First-principles data

formula  space group  method  remark  result
Ca<sub>4</sub>LaTe<sub>5</sub>  R-3m  r2SCAN+rVV10  -  unit cell volume (hexagonal axes, 30 atoms) 966.6 Å³
Zn<sub>2</sub>SeTe  P3m1  LDA  -  unit cell volume 96.28 Å³; number of atoms in the cell 4
ZrNb<sub>6</sub>  I4/mmm  r²SCAN  -  unit cell volume 262.1 Å³; number of formula units Z 2
RaMgCr<sub>2</sub>O<sub>8</sub>  P-3m1  r²SCAN  -  unit cell volume (12 atoms) 191.9 Å³
CsBeBr<sub>3</sub>  Cmc2<sub>1</sub>  LAK  doubtful: it relaxed to a cell whose proportions differ from the given one's by over 8%  unit cell volume (Z = 4) 655.9 Å³
NaLi<sub>2</sub>Bi  Immm  SCAN  -  unit cell volume 168.7 Å³; number of atoms in the cell 8
In<sub>2</sub>NP  P3m1  PBEsol  -  unit cell volume (Z = 1) 80.53 Å³
SiSSe  Cmmm  PET-MAD-S 1.6+D3(BJ) (machine-learned potential)  -  unit cell volume (12 atoms) 294.7 Å³; volume per atom 24.56 Å³
GaAl3As3Sb  R3m  GFN1-xTB (tight binding)  -  unit cell volume (hexagonal axes) 555.3 Å³; number of formula units Z 3
Y<sub>2</sub>AlAs<sub>3</sub>  P-6m2  PBEsol  -  unit cell volume 134.6 Å³; number of atoms in the cell 6
Ta<sub>2</sub>GeC  P3m1  LDA  -  unit cell volume 64.97 Å³; number of formula units Z 1; volume per atom 16.24 Å³
Ru<sub>3</sub>CuGa<sub>4</sub>  R-3m  PBEsol  -  unit cell volume (hexagonal axes) 320.3 Å³; number of formula units Z 3